Simulation summary

## Sc2Pd3Ga2 [C2/m]
r2SCAN results
resistivity × MFP, worst axis: 17.6 ×10⁻¹⁶ Ω m²

## Ba2Zn [C2/m]
WC results
atomic volume: 36.0 Å3/atom

## Sc6AsN2S3 [C2/m]
r2SCAN results
magnitude of e²qQ/h at the N site: 0.516 MHz
highest pure quadrupole resonance frequency of nitrogen: 0.442 MHz

## HfSHBr [R3m]
optB88-vdW results
atomic volume: 17.8 Å3/atom